DFT results

Ca5SnBr4 in I4/m
functional: G0W0 from r2SCAN
G0W0/r2SCAN relative band narrowing at EF: 0.00 %
G0W0 occupied bandwidth (r2SCAN starting point): 0.88 eV
Z(EF) from r2SCAN-based G0W0: 0.64